First-principles data

compound	space group	system	theory	remark	result
vanadium diarsenide	C2/m	-	r2SCAN with spin–orbit coupling	The undoped crystal's own electrons and holes change the coefficient by 10 μV/K or more up to 10²¹ per cm³ at 300 K, up to 10²¹ at 600 K and up to 10²¹ at 900 K, and the second set's often at heavier doping and lower temperature too. Those values, of which some even have their sign reversed, hang on the overlap, and on giving electrons and holes the same relaxation time. r2SCAN can close a real gap. HSE06 gives these bands no gap	undoped electrical conductivity over relaxation time along the best-conducting direction at 300 K 42 ×10¹⁸ per Ω m s; undoped electrical conductivity over relaxation time along the best-conducting direction at 600 K 50 ×10¹⁸ per Ω m s; undoped electrical conductivity over relaxation time along the best-conducting direction at 900 K 58 ×10¹⁸ per Ω m s; undoped σ/τ along the second-best conducting axis at 300 K 24 ×10¹⁸ per Ω m s; undoped σ/τ along the second-best conducting axis at 600 K 29 ×10¹⁸ per Ω m s; undoped σ/τ along the second-best conducting axis at 900 K 35 ×10¹⁸ per Ω m s
C9H11ClN2O	P-1	-	HSE06+D3	-	calculated direct gap E_g,dir 3.872 eV
LiPuO2(PO4)	P-1	-	r2SCAN+U	-	occupation n_6d per Pu atom 1.5; centre of gravity of the occupied Pu 6d states with respect to the top of the valence band -3.75 eV; occupation n_5f per Pu atom 4.8; centre of gravity of the occupied Pu 5f states with respect to the top of the valence band -1.84 eV; occupation n_3p per P atom 1.0; centre of gravity of the occupied P 3p states with respect to the top of the valence band -4.81 eV
TbDyAg₂O₄	P3̄m1	-	r²SCAN	-	energy offset between the first and second valence bands 0.00 eV
C₁₂H₂₆Cl₂N₂O₂	P1̄	-	r2SCAN with spin–orbit coupling	-	SOC-induced valence-band spin splitting 0.00 meV; k-linear spin-splitting coefficient of the valence band 0.00 eV Å; conduction-electron spin splitting 0.00 meV; conduction-band spin-splitting constant α 0.00 eV Å
ZrTi₂InB	P4/mmm	-	r²SCAN	-	partial DOS of Zr 4d states at E_F per eV and Zr atom 0.27; partial DOS of Ti 3d states at E_F per eV and Ti atom 0.48; partial DOS of In 5s states at E_F per eV and In atom 0.001; partial DOS of In 5p states at E_F per eV and In atom 0.009; partial DOS of B 2p states at E_F per eV and B atom 0.031
BaLaPd₄	F4̄3m	-	r²SCAN	-	occupation n_5p per Ba atom 5.8; Ba 5p-band center vs. E_F (occupied states) -13.84 eV; occupation n_5d per La atom 2.3; La 5d-band center vs. E_F (occupied states) -2.86 eV; occupation n_4f per La atom 0.2; La 4f-band center vs. E_F (occupied states) -2.45 eV
Sn in place of Si at the interface of C49-TiSi2(131) on Si(111)	-	1.3×10¹⁴ per cm²	r²SCAN	a nearly equal site gives another shift; an idealized interface; this method failed its lab check	energy on the substitutional site in the interior of Si relative to the main interface site 0.38 eV; energy at the substitutional site in the sixth Si atomic layer relative to the main interface site 0.34 eV; energy change on moving the impurity from the main interface site to a substitutional site in the third atomic layer of Si 0.14 eV; energy for Si-site substitution in the second atomic layer of Si with respect to the main interfacial site 0.00 eV; relative energy when substituting for Si in the first Si atomic layer (main interface site = 0) 0.02 eV; E(X_Si, first atomic layer of C49-TiSi₂) − E(X, main interface site) 0.04 eV
CoNiMnGa	Fm-3m	random alloy	r²SCAN	-	mixing enthalpy -55.4 meV per atom; mixing enthalpy interaction parameter -0.443 eV per shared site; net spin magnetization 1.26 μB/atom; density ρ 8.52 g/cm3; excess volume relative to Vegard's law 0.7 %
Ag₂ZnPbSe₄	I4̄	-	HSE06	-	E_form -0.4 eV atom⁻¹
BaLaCuTe₃	Pnma	(0 1 2) slab	r2SCAN+rVV10	perhaps lowered by a distortion	surface energy per unit area 0.6 J m-2
C₁₅H₁₅BrO₃	P2₁	-	r2SCAN+rVV10	-	occupation n_2p per C atom 2.8; centre of gravity of the occupied C 2p states with respect to the top of the valence band -5.50 eV; occupation n_1s per H atom 0.7; centre of gravity of the occupied H 1s states with respect to the top of the valence band -5.89 eV; occupation n_2p per O atom 4.4; centre of gravity of the occupied O 2p states with respect to the top of the valence band -5.18 eV
La3Se4	I-43d	-	r2SCAN+rVV10	-	average atomic basin volume of lanthanum from Bader analysis 21.8 Å3; average atomic basin volume of selenium from Bader analysis 30.1 Å3
Y4Pd3Pt	Pm	-	r²SCAN	-	D(E_F) 0.63 per eV per atom
sulvanite-type Cu₃VSe₄(100) grown on stannite-type Ag₂ZnSnS₄(001)	-	-	r2SCAN+rVV10	-	shortest nearest-neighbor distance across the interface 2.30 Å
CrFe₂Pd₈	C2/m	-	r²SCAN	-	net magnetic moment μ 0.4 μB/atom
ReSSe	P3m1	-	r2SCAN+D3(BJ)	doubtful: two programs disagree under rVV10	a-axis length 3.294 Å; lattice constant c 24.49 Å
Hf₈C₃P₂N₃	P3̄m1	-	r²SCAN	-	D(E_F) 0.18 per eV per atom
BaMg2FeH8	P-3m1	-	r²SCAN	-	E_form -0.4 eV atom⁻¹
V2Te2O7F2	P-1	at 300 K	r2SCAN+U+rVV10	-	isochoric heat capacity per unit volume 2.48 MJ/(m³ K)
Ca₅Ga₆O₁₄	Cmc2₁	-	HSE06	-	high-frequency dielectric constant 3.08; index of refraction 1.75; refractive index anisotropy (Δn) 0.004; sub-bandgap reflectance 0.075; high-frequency polarizability α_∞ 33.1 Å³ per formula unit
Nd₃NSe₃	Pnma	-	HSE06	4f levels left out	calculated direct gap E_g^dir 1.73 eV; bandgap calculated with spin–orbit coupling (SOC) 1.67 eV
strontium orthogermanate	Pnma	-	r2SCAN shifted to the HSE06 gap	-	index of refraction along a at a wavelength of 589 nm 1.83; refractive index n_b at 589 nm 1.79; refractive index n in the crystallographic c direction at λ = 589 nm 1.78
Ca₂Fe₂N₃	C2/m	-	HSE06	-	calculated direct gap E_g^dir 1.59 eV